Computed values

When BaMgAs2 (I4/mmm) is calculated with r²SCAN+rVV10, the energy above the convex hull is 90 meV/atom, the cohesive energy is 3.54 eV atom⁻¹, the N(EF) is 0.20 per eV per atom, the Sommerfeld parameter γ from the bare DOS at EF is 1.92 mJ/(mol K²) and the ρ is 4.86 g/cm³. We ran PBEsol+DMFT on Nb6ZnBi2 (P-62m) (with the lattice vectors of Zr6ZnBi2) and found that its γ is 24.462 mJ/(mol K²). We ran PBEsol+DMFT on NiPtTe10 (C2/m) (biaxial ε∥ = +1%, (001) plane) and found that its γ is 14.65 mJ/(mol K²). When NbPd3Se4 (P-43m) is calculated with r²SCAN+rVV10, the energy above the convex hull is 145 meV/atom, the cohesive energy is 4.32 eV atom⁻¹, the N(EF) is 1.22 per eV per atom, the Sommerfeld parameter γ from the bare DOS at EF is 22.96 mJ/(mol K²) and the ρ is 6.21 g/cm³. We ran r²SCAN on La8Co3Pd2 (C2/m) and found that its energy above the convex hull is 122 meV/atom, its cohesive energy is 4.33 eV atom⁻¹, its N(EF) is 0.79 per eV per atom, its Sommerfeld parameter γ from the bare DOS at EF is 24.3 mJ/(mol K²) and its ρ is 6.37 g/cm³. We ran r²SCAN on ScHfIrCu (F-43m) and found that its energy above the convex hull is 19 meV/atom, its cohesive energy is 6.03 eV atom⁻¹, its N(EF) is 0.64 per eV per atom, its Sommerfeld parameter γ from the bare DOS at EF is 6.04 mJ/(mol K²), its ρ is 11.74 g/cm³ and its formation energy per atom including spin-orbit coupling is -0.686 eV atom⁻¹. We ran r²SCAN on Fe2Ni5Zn (I4/mmm) and found that its energy above the convex hull is 55 meV/atom, its cohesive energy is 4.36 eV atom⁻¹, its N(EF) is 0.65 per eV per atom, its Sommerfeld parameter γ from the bare DOS at EF is 12.16 mJ/(mol K²) and its ρ is 8.80 g/cm³. When V3B4 (Immm) is calculated with PBEsol+DMFT, the γ is 7.861 mJ/(mol K²). When KBiO2 (C2/c) is calculated with r²SCAN, the phonon contribution to the entropy (T = 50 K) is 17.6 J/(mol K), the phonon contribution to the entropy (T = 100 K) is 44.8 J/(mol K), the phonon contribution to the entropy (T = 200 K) is 90.0 J/(mol K), the phonon contribution to the entropy (T = 298 K) is 122.8 J/(mol K), the phonon contribution to the entropy (T = 600 K) is 187.2 J/(mol K) and the phonon contribution to the entropy (T = 1000 K) is 237.2 J/(mol K). When Ti2FeNiIr2In2 (P-4m2) is calculated with r²SCAN, the energy above the convex hull is 106 meV/atom, the cohesive energy is 5.16 eV atom⁻¹, the N(EF) is 0.49 per eV per atom, the Sommerfeld parameter γ from the bare DOS at EF is 9.36 mJ/(mol K²), the ρ is 11.3 g/cm³ and the formation energy per atom including spin-orbit coupling is -0.441 eV atom⁻¹. We ran PBEsol+DMFT on Ta2MoCo (P4/mmm) and found that its γ is 10.604 mJ/(mol K²). We ran r²SCAN+rVV10 on Hf30.3Te3O66.7 glass (remark: a learned potential made the glass) and found that its vibrational entropy (300 K) is 2.48 k_B per atom and its zero-point energy (ZPE) is 67.1 meV/atom.